orthorhombic MgZnO2 (Pmc2_1) | an optimally tuned hybrid (PBE-based) | tuned share of exact exchange at short range: 30.7 % | spread of the Wannier function that it's tuned on: 0.89 Å²